Simulation summary

We ran PBEsol+DMFT on Fe₂AlSi in P4/mmm and found that its γ is 12.316 mJ/(mol K²).